DFT results

1. ordered Hf0.75Zr0.25O2 (P-1, triclinic), substitutional Nb on the Zr site: r2SCAN with HSE06 band edges zero-phonon line for hole capture in charge state 0 3.67 eV, structural relaxation energy after a defect of charge 0 captures a hole 0.77 eV, avg. phonon energy (h⁺ capture at q = 0) 77 meV, lower bound on the Huang–Rhys factor S for hole capture in charge state 0 10.0, photoluminescence peak energy for radiative recombination of a valence-band hole with the defect in charge state 0 2.90 eV
2. B-Ta2O5, substitutional Al on the Ta site: r2SCAN with HSE06 band edges (remark: further charges may be stable) ZPL of the conduction-band-to-defect transition (initial charge state -1) 3.44 eV, reorganization energy for electron capture by the q = -1 defect 1.78 eV, mean phonon energy ħω for electron capture at q = -1 53 meV, lower limit of the Huang-Rhys parameter for electron capture at q = -1 33.3, classical electron capture barrier for charge state -1 0.39 eV, peak emission energy Eem for electron capture at charge -1 (if radiative) 1.66 eV
3. Cd2ZnS3 (Imm2, orthorhombic), substitutional Ni on the Zn site: r2SCAN with HSE06 band edges ZPL of the conduction-band-to-defect transition (initial charge state +1) 2.06 eV, reorganization energy for electron capture by the q = +1 defect 0.32 eV, mean phonon energy ħω for electron capture at q = +1 31 meV, lower limit of the Huang-Rhys parameter for electron capture at q = +1 10.2, classical electron capture barrier for charge state +1 2.40 eV, peak emission energy Eem for electron capture at charge +1 (if radiative) 1.74 eV
4. WOF4 (I4, tetragonal), substitutional Cl on the O site: r2SCAN+rVV10 with HSE06 band edges (remark: further charges may be stable) zero-phonon line for hole capture in charge state 0 3.58 eV, structural relaxation energy after a defect of charge 0 captures a hole 0.73 eV, avg. phonon energy (h⁺ capture at q = 0) 93 meV, lower bound on the Huang–Rhys factor S for hole capture in charge state 0 7.9, classical barrier ΔEb for non-radiative hole capture in the 0 charge state 2.75 eV, photoluminescence peak energy for radiative recombination of a valence-band hole with the defect in charge state 0 2.84 eV
5. Mg4Te3S (Pmn21), S vacancy: r2SCAN+rVV10 with HSE06 band edges (remark: further charges may be stable) ZPL of the conduction-band-to-defect transition (initial charge state +2) 1.95 eV, reorganization energy for electron capture by the q = +2 defect 1.14 eV, mean phonon energy ħω for electron capture at q = +2 13 meV, lower limit of the Huang-Rhys parameter for electron capture at q = +2 87.4, classical electron capture barrier for charge state +2 0.14 eV, peak emission energy Eem for electron capture at charge +2 (if radiative) 0.81 eV
6. zinc-blende CdTe (F-43m), Ni on Cd's site: r2SCAN+rVV10 with HSE06 band edges (remark: further charges may be stable) zero-phonon line for hole capture in charge state -1 1.16 eV, structural relaxation energy after a defect of charge -1 captures a hole 0.15 eV, avg. phonon energy (h⁺ capture at q = -1) 12 meV, lower bound on the Huang–Rhys factor S for hole capture in charge state -1 12.6, classical barrier ΔEb for non-radiative hole capture in the -1 charge state 1.65 eV, photoluminescence peak energy for radiative recombination of a valence-band hole with the defect in charge state -1 1.01 eV
7. MoO3 (P63/m, hexagonal), O-site vacancy, site 6h at 0.01 0.28 0.25: r2SCAN with HSE06 band edges (remark: further charges may be stable) zero-phonon line for hole capture in charge state +1 1.97 eV, structural relaxation energy after a defect of charge +1 captures a hole 0.90 eV, avg. phonon energy (h⁺ capture at q = +1) 89 meV, lower bound on the Huang–Rhys factor S for hole capture in charge state +1 10.1, classical barrier ΔEb for non-radiative hole capture in the +1 charge state 0.32 eV, photoluminescence peak energy for radiative recombination of a valence-band hole with the defect in charge state +1 1.07 eV
8. YAl3N4 (Cm, monoclinic), substitutional C on the N site, site 2a at 0.57 0 0.27: r2SCAN with HSE06 band edges zero-phonon line for hole capture in charge state -1 2.26 eV, structural relaxation energy after a defect of charge -1 captures a hole 0.56 eV, avg. phonon energy (h⁺ capture at q = -1) 67 meV, lower bound on the Huang–Rhys factor S for hole capture in charge state -1 8.4, classical barrier ΔEb for non-radiative hole capture in the -1 charge state 1.28 eV, photoluminescence peak energy for radiative recombination of a valence-band hole with the defect in charge state -1 1.70 eV